{"compound": "Cr4ZnGaC2", "space_group": "P-6m2", "method": "r2SCAN", "remark": "the magnetic order is undecided", "largest site-resolved magnetic moment [μB]": 2.00, "net magnetization [T]": 0.06, "modulus of the electron spin polarization P(E_F) [%]": 34, "ferromagnetic stabilization energy relative to the lowest competing magnetic order [meV per magnetic atom]": -82}
{"compound": "TbFeO3", "space_group": "Pnma", "method": "r²SCAN+U+rVV10", "remark": "4f moments left out", "largest site-resolved magnetic moment [μB]": 3.93, "net magnetization [T]": 0.00, "ferromagnetic stabilization energy relative to the lowest competing magnetic order [meV per magnetic atom]": -214, "observed": "ordered moment 8.6 μB (for Tb, 1.5 K), saturation magnetisation 0.0137 T (orthoferrite, weak net moment of canted antiferromagnet)"}